[PET-OMat-S (machine-learned potential)] cubic MnTe2 (Pa-3, no. 205): cell volume V = 257.4 Å³, number of atoms in the cell = 12
[r²SCAN] cubic TiTe2 (Fd-3m, no. 227): unit cell volume = 1368 Å³, number of formula units Z = 16, volume per atom = 28.49 Å³